Computed values

Ga$_{2}$Zr$_{2}$Hf [P4/mbm] / r²SCAN / G: 74.1 GPa / Young's modulus: 185 GPa / lateral contraction ratio ν: 0.25 / ρ$_{calc}$: 8.44 g/cm³ / bulk modulus B: 121 GPa / A^U: 0.81
SnSc$_{8}$S$_{4}$ [I4/m] / r²SCAN / ε′(633 nm): -0.36 / absorptive part ε$_{2}$ of the complex permittivity for 633 nm light: 12